First-principles data

derived from r2SCAN and from Eliashberg theory (on PBEsol's linear response) gives HfPtZn (No. 63) a thermodynamic critical field at 0 K of 15 mT.